Calculated properties

compound	symmetry	method	remark	result
rhombohedral OsCsF6	R-3, no. 148	HSE06	other calculations of this phase find no net moment	magnetic moment per formula unit 3.00 μB
tetragonal CaB2H8	P-4n2, no. 118	r2SCAN	-	total spin moment 0.00 μB/formula unit
ZrTa2C3	C2/m	PBEsol	-	magnetic moment 0.00 μB per formula unit
TiNbFe4	F-43m	PBE	-	magnetic moment 5.21 μB/formula unit
orthorhombic SiS2	Ibam, no. 72	HSE06+D3	-	total spin moment 0.00 μB per formula unit
tetragonal LaNa2SiO4F	I4/mcm, no. 140	r2SCAN	-	net magnetic moment 0.00 μB per formula unit
hexagonal CdKAs	P6_3/mmc, no. 194	r2SCAN+rVV10	-	total spin moment per formula unit 0.00 μB
cubic Ir4GdMg	F-43m, no. 216	WC	-	magnetic moment 6.93 μB per formula unit
tetragonal Ce2NBr3	I4_1/a, no. 88	r2SCAN+U	-	magnetic moment 0.00 μB/formula unit
W2Ru7Co	P3m1	PBEsol	-	net moment per formula unit 0.38 μB
tetragonal RuMnYP2	I-4m2, no. 119	r2SCAN	-	magnetic moment 0.00 μB per formula unit
cubic Tc3Ti	Fm-3m, no. 225	r2SCAN	-	magnetic moment 0.00 μB per formula unit
orthorhombic AlGaLa2N4	Pbca, no. 61	r2SCAN	-	magnetic moment 0.00 μB/formula unit
orthorhombic AlSc4N3	Pmmn, no. 59	r2SCAN	the magnetic order is undecided	total magnetic moment per formula unit 0.49 μB
hexagonal Sc2O2S	P6_3/mmc, no. 194	HSE06	-	net moment 0.00 μB per formula unit
C1b CoMnSb	-	PBE	-	magnetic moment 3.21 μB per formula unit
trigonal SnFe2Ge	P3m1, no. 156	r2SCAN	the magnetic order is undecided	total spin moment per formula unit 3.33 μB
trigonal In2Zr2N	P-3m1, no. 164	r2SCAN	-	total magnetic moment per formula unit 0.00 μB
tetragonal ZrBe2Y2O7	P-42_1m, no. 113	r2SCAN	-	total magnetic moment 0.00 μB per formula unit
monoclinic Cu2Pd8Fe	C2/m, no. 12	r2SCAN	-	net magnetic moment 5.57 μB per formula unit
PtHfTeSe6	Pm	r2SCAN+rVV10	-	magnetic moment per formula unit 0.00 μB
La2Ni3Cu	Fmmm	r2SCAN	-	magnetic moment 0.00 μB/formula unit
orthorhombic CoIr2Fe	Pmmn, no. 59	r2SCAN	another spin order may be lower	magnetic moment 3.88 μB per formula unit
cubic Cs9AsTe3	Pm-3m, no. 221	r2SCAN+rVV10	-	net moment per formula unit 0.00 μB